First-principles data

DFT-PBEsol predicts that orthorhombic InAl4Sb5 (space group No. 44) has a formation energy per atom of -0.10 eV/atom. r2SCAN+rVV10 shifted to the HSE06 gap gives orthorhombic BaDy2Se4 (space group No. 62) (remark: 4f levels left out) a calculated offset of the absorption onset above the band gap of 0.79 eV, an optical absorption edge at 10 μm⁻¹ (direct transitions only) of 3.52 eV, an α_direct at λ = 589 nm of 0.00 per μm and a photovoltaic efficiency limit of a 0.5 μm film from direct optical transitions of 6.3 %. r2SCAN+U gives monoclinic SrLa4Cr5O15 (space group No. 12) a partial DOS of Sr 4d states at EF per eV and Sr atom of 0.050, a partial DOS of La 5d states at EF per eV and La atom of 0.078, a partial DOS of La 4f states at EF per eV and La atom of 0.037, a partial DOS of Cr 3d states at EF per eV and Cr atom of 1.43 and a partial DOS of O 2p states at EF per eV and O atom of 0.31. DFT-r2SCAN gives NbMoB3 (space group Cmcm) an intensity reflection coefficient at 450 nm of 52 %, an intensity reflection coefficient at 550 nm of 62 %, an intensity reflection coefficient at 633 nm of 70 % and an intensity reflection coefficient at 650 nm of 70 %.